DFT results

formula, symmetry, method, remark, result
europium(II) sulfate (EuSO4), "I-4, #82", r2SCAN+rVV10, -, cell volume V (Z = 2) 148.0 Å³
CaSb2TiS6, R3, DFT (PBE), -, unit-cell volume (hexagonal axes) 726.4 Å³; number of atoms in the cell 30; volume per atom 24.21 Å³
TiZrHfS6, "R3, #146", PET-MAD-S 1.6+D3(BJ) (machine-learned potential), -, volume of the conventional unit cell (hexagonal axes) 575.0 Å³; number of atoms in the cell 27
BiSbGe2O7, "C2, #5", HSE06 hybrid DFT, -, volume of the unit cell (22 atoms) 318.4 Å³
PbRh3C, "Pm-3m, #221", r2SCAN meta-GGA, -, volume of the unit cell (5 atoms) 71.35 Å³
In5Zr4Sc, "P4/mmm, #123", DFT (PBEsol), -, cell volume V 212.7 Å³; number of formula units Z 1
Mo5Ta3, "Im-3m, #229", r2SCAN meta-GGA, -, volume of the conventional unit cell (16 atoms) 263.1 Å³
antimony trisulfide (Sb2S3), "C2/m, #12", DFT-LDA, doubtful: it relaxed to a cell whose proportions differ from the given one's by over 8%, conventional cell volume (Z = 4) 457.3 Å³; volume per atom 22.86 Å³
YOF, Pnma, DFT-LDA, doubtful: it relaxed to a cell whose proportions differ from the given one's by over 8%, conventional cell volume 147.2 Å³; number of atoms in the cell 12
SnCoNiS4, "P4/nmm, #129", r2SCAN+rVV10, -, volume of the unit cell (Z = 2) 268.5 Å³; volume per atom 19.18 Å³
SnZn2SiN4, "Pm, #6", PET-OMAD-S (machine-learned potential), -, unit cell volume 96.21 Å³; number of atoms in the cell 8
Zn3RhAs3, "P21/m, #11", r2SCAN+rVV10, -, unit cell volume (28 atoms) 520.0 Å³